Calculated properties

- Zr2Zn3 [Fdd2, #43]: r²SCAN+rVV10 formation energy from the elements -0.29 eV per atom
- CsGeSb [P6_3mc, #186]: r2SCAN meta-GGA formation energy from the elements -0.31 eV per atom